{"formula": "cesium cerium bismuth telluride (Cs3Ce2BiTe6)", "sg": "C2/m", "xc": "r2SCAN+rVV10 shifted to the HSE06 gap", "refractive index at long wavelengths": 2.36, "electronic permittivity": 5.59, "refractive index at 589 nm": 2.50, "birefringence at long wavelengths": 0.124, "birefringence at 589 nm": 0.161, "Abbe number": 13}
{"formula": "Ni-In-Sn compound Ni8InSn2", "sg": "Immm", "xc": "r²SCAN", "states at the Fermi level [per eV per atom]": 0.72}
{"formula": "cesium copper fluoride (Cs4Cu3F10)", "sg": "C2", "case": "at 300 K", "xc": "r²SCAN", "frequency below which heat is carried (50%) [cm-1]": 29, "frequency below which heat is carried (90%) [cm-1]": 75}
{"formula": "laffittite (HgAgAsS3)", "xc": "r²SCAN", "mean phonon frequency (Ag) [cm-1]": 67, "mean phonon frequency (Hg) [cm-1]": 56, "mean phonon frequency (As) [cm-1]": 169, "mean phonon frequency (S) [cm-1]": 231}
{"formula": "FeAu5", "sg": "C2/m", "xc": "r²SCAN", "formation energy [eV/atom]": 0.06}
{"formula": "largely disordered LuMo in contact with Al2O3, with 7 O/nm² at the interface", "xc": "r2SCAN with HSE06 band edges", "remark": "a learned potential made the glass; doubtful", "hole barrier [eV]": 5.322}
{"formula": "Hf-Zr-Cu compound HfZr3Cu2", "sg": "P4mm", "xc": "LDA (VWN)", "computed band gap [eV]": 0.00}
{"formula": "Ta-Mo compound Ta3Mo5", "sg": "Immm", "case": "(011) facet, Ta-terminated, with Mo, Mo, Ta, Mo and Ta beneath and, on the other side, Mo-terminated, with Mo, Ta, Mo and Ta beneath", "xc": "r²SCAN", "mean surface energy [J/m²]": 3.28, "mean tensile surface stress averaged over directions [N/m]": 2.7}
{"formula": "tungsten oxide (W5O12)", "sg": "P2_1", "xc": "r²SCAN", "remark": "the magnetic order is undecided", "magnetic moment [μB/atom]": 0.04}
{"formula": "titanium tantalum boride (TiTaB3)", "sg": "Cmcm", "xc": "r²SCAN", "quadrupole coupling size (Ta) [MHz]": 695, "highest NQR line (Ta) [MHz]": 146}
{"formula": "Ti6AsPO", "sg": "Cm", "xc": "r²SCAN", "mean distance from As to its 8 nearest neighbours [Å]": 2.593, "mean distance from P to its 8 nearest neighbours [Å]": 2.521}
{"formula": "C5FeO5", "sg": "C2/c", "case": "at 4 GPa", "xc": "HSE06+D3", "remark": "doubtful: two programs disagree under rVV10", "electron effective mass [m_e]": 3.09}
{"formula": "cubic K2Se(110)/trigonal Sm2O2Se(01-11)", "xc": "r2SCAN+rVV10 with HSE06 band edges", "remark": "4f levels left out", "valence offset (film less substrate) [eV]": -0.195, "conduction offset (film less substrate) [eV]": -0.206}
{"formula": "Ti-Ta-W compound Ti2TaW", "sg": "Imma", "xc": "r²SCAN", "mean Bader basin volume (Ti) [Å³]": 13.0, "mean Bader basin volume (Ta) [Å³]": 19.3, "mean Bader basin volume (W) [Å³]": 22.8}
{"formula": "barium silver telluride (BaAg2Te2)", "sg": "P-1", "xc": "r2SCAN+rVV10", "elastic constant (C24) [GPa]": -1.0, "elastic constant (C25) [GPa]": 7.9, "elastic constant (C26) [GPa]": 5.8, "elastic constant (C34) [GPa]": 3.9, "elastic constant (C35) [GPa]": -7.1, "elastic constant (C36) [GPa]": -2.1}
{"formula": "Zr5BN4", "sg": "I4/m", "xc": "r²SCAN", "density of states within about 0.4 eV of the Fermi level [states/eV per atom]": 0.268}
{"formula": "Ge2SeS", "sg": "P21/m", "case": "As on Ge's site, site 2e at 0.11 0.25 0.37", "xc": "HSE", "transition level above valence band (+1/-1) [eV]": 1.04, "transition level below conduction band (+1/-1) [eV]": 0.51}
{"formula": "Y-Mg-In compound YMgIn", "sg": "P6_3/mmc", "xc": "r²SCAN", "resistivity times mean free path along worst axis [×10⁻¹⁶ Ω m²]": 45.7}
{"formula": "SnBiO2F", "sg": "P2_1/m", "xc": "r2SCAN shifted to the HSE06 gap", "refractive index at long wavelengths": 2.25, "electronic permittivity": 5.05, "refractive index at 589 nm": 2.38, "birefringence at long wavelengths": 0.071, "birefringence at 589 nm": 0.126, "Abbe number": 11}
{"formula": "cobalt aluminum silicide (Co2AlSi)", "sg": "Fm-3m", "case": "spins ferromagnetic", "xc": "DFT-LDA", "magnetic moment [μB/atom]": 0.22}
{"formula": "LaPt2P2", "sg": "I4/mmm", "xc": "r²SCAN", "nearest neighbours (Pt–P) [Å]": 2.41, "nearest neighbours (La–P) [Å]": 3.23}
{"formula": "α-quartz SiO2", "sg": "P3_221", "case": "magnesium-vacancy pair (Mg(Si)–V(O))", "xc": "HSE", "remark": "shallow levels aren't counted", "lowest stable charge [e]": -2}
{"formula": "La4N2Te2S", "sg": "C2/m", "case": "holes", "xc": "r2SCAN + SOC", "remark": "The undoped crystal's own electrons and holes change the coefficient by 10 μV/K or more up to 10¹⁹ per cm³ at 900 K, and the second set's often at heavier doping and lower temperature too. Those values hang on the gap, and on giving electrons and holes the same relaxation time. r2SCAN usually makes a gap too narrow. HSE06 gives these bands a gap of 1.10 eV", "Seebeck coefficient at 600 K (doping 1e+18 per cm³) [μV/K]": 576, "Seebeck coefficient at 600 K (doping 1e+19 per cm³) [μV/K]": 383, "Seebeck coefficient at 600 K (doping 1e+20 per cm³) [μV/K]": 202, "Seebeck coefficient at 600 K (doping 1e+21 per cm³) [μV/K]": 78}
{"formula": "Mg-Cu-In compound Mg2Cu2In", "sg": "C2/m", "xc": "r²SCAN", "nearest neighbours (Cu–Cu) [Å]": 2.39, "nearest neighbours (Cu–In) [Å]": 2.60, "nearest neighbours (Mg–Cu) [Å]": 2.76}